{"compound": "Hf4ZrSe10", "space_group": "C2/m", "method": "PBE+D3(BJ)", "unit-cell volume [Å³]": 728.1, "number of formula units Z": 2}
{"compound": "trigonal Ag2Se", "space_group": "P-3m1", "method": "DFT-r2SCAN", "unit-cell volume (Z = 1) [Å³]": 61.71, "volume per atom [Å³]": 20.57}
{"compound": "cubic HgF2", "space_group": "Fm-3m", "method": "vdW-DF", "unit-cell volume [Å³]": 187.4, "number of formula units Z": 4}
{"compound": "CaPb2Te3", "space_group": "Immm", "method": "DFT-PBEsol", "unit-cell volume [Å³]": 395.0, "number of formula units Z": 2}
{"compound": "monoclinic Hg2Zn8S2Te5Se3", "space_group": "C2", "method": "Stillinger-Weber (force field)", "unit-cell volume [Å³]": 1036, "number of formula units Z": 2}
{"compound": "trigonal HfZrS4", "space_group": "P-3m1", "method": "DFT (LDA)", "unit-cell volume [Å³]": 125.2, "number of formula units Z": 1}
{"compound": "monoclinic SrAuO2", "space_group": "C2/m", "method": "DFT-HSE06", "unit-cell volume (Z = 4) [Å³]": 254.5, "volume per atom [Å³]": 15.91}
{"compound": "monoclinic Mg3FeCl8", "space_group": "C2/m", "method": "r²SCAN+U+rVV10", "unit-cell volume [Å³]": 528.2, "number of formula units Z": 2}
{"compound": "tetragonal In4Al5As9", "space_group": "I-4m2", "method": "DFT-r2SCAN", "unit-cell volume (36 atoms) [Å³]": 905.8, "volume per atom [Å³]": 25.16}
{"compound": "rhombohedral Mg2AsI", "space_group": "R3m", "method": "PBE+D3(BJ)", "unit-cell volume (hexagonal axes) [Å³]": 368.4, "number of formula units Z": 3}
{"compound": "tetragonal Zr2Ir2Cu2AlGa", "space_group": "P-4m2", "method": "DFT-PBEsol", "unit-cell volume [Å³]": 122.4, "number of formula units Z": 1}
{"compound": "hexagonal ScAuO2", "space_group": "P63/mmc", "method": "MACE-MPA-0 (machine-learned potential)", "unit-cell volume [Å³]": 114.0, "number of formula units Z": 2}
{"compound": "orthorhombic SiS2", "space_group": "Ibam", "method": "DFT (LDA)", "remark": "doubtful: it relaxed to a cell whose proportions differ from the given one's by over 8%", "unit-cell volume (Z = 4) [Å³]": 270.4}
{"compound": "rhombohedral AgAsSe2", "space_group": "R3m", "method": "DFT-PBEsol", "unit-cell volume (hexagonal axes) [Å³]": 251.2, "number of formula units Z": 3}
{"compound": "Sr2SnSe4", "space_group": "I41/a", "method": "DFT-r2SCAN", "unit-cell volume [Å³]": 1011, "number of formula units Z": 4, "volume per atom [Å³]": 36.09}
{"compound": "orthorhombic PdAs2", "space_group": "Pnnm", "method": "PET-MAD-S 1.6 (machine-learned potential)", "unit-cell volume [Å³]": 113.6, "number of formula units Z": 2, "volume per atom [Å³]": 18.93}